DFT results

compound; space group; functional; remark; result
CoNiAl₂; No. 11; HSE06; -; "unit cell volume 96.33 Å³; number of formula units Z 2"
In₃SbSeS; No. 63; r²SCAN; -; "unit cell volume 609.4 Å³; number of atoms in the cell 24"
rock-salt LiCl; No. 225; MACE-MPA-0 (machine-learned potential); -; "unit cell volume (8 atoms) 139.3 Å³; volume per atom 17.41 Å³"
Cd₃TeS₂; No. 5; r²SCAN; -; "unit cell volume 601.1 Å³; number of formula units Z 4"
PbSnAs₂; No. 122; LDA; -; "unit cell volume 439.0 Å³; number of formula units Z 4"
CdZnS₂; No. 187; rev-vdW-DF2; -; "unit cell volume 206.7 Å³; number of formula units Z 2"
Ti₃VAu₂; No. 8; r²SCAN; -; unit cell volume (Z = 2) 195.3 Å³
CoNi₃Al₄; No. 229; LDA; doubtful; "unit cell volume (16 atoms) 181.2 Å³; volume per atom 11.32 Å³"
Nb₁₅Mn; No. 65; r²SCAN; -; "unit cell volume 559.7 Å³; number of formula units Z 2"
Cu2InAlO4; P-3m1; MACE-MPA-0 (machine-learned potential); -; "unit cell volume 98.16 Å³; number of formula units Z 1; volume per atom 12.27 Å³"
Zr₂InS₄; No. 10; PBEsol; -; "unit cell volume 170.3 Å³; number of formula units Z 1"
BiSb₃Te₆; No. 160; r2SCAN+rVV10; -; "unit cell volume (hexagonal axes) 1002 Å³; number of formula units Z 3"
MgRhAl; No. 189; PBEsol; -; "unit cell volume 144.4 Å³; number of atoms in the cell 9"
Al₂Sc₄InGaN₈; No. 65; PBEsol; -; unit cell volume (32 atoms) 337.3 Å³
1T'-MoTe₂; -; r2SCAN+D3(BJ); -; unit cell volume (Z = 4) 307.8 Å³
Cu2SnS3; Cc; PBE; -; unit cell volume (Z = 4) 494.7 Å³